DFT results

With HSE06, we obtain for SrFeSn(PO4)3 in R-3 a calculated bandgap of 4.30 eV.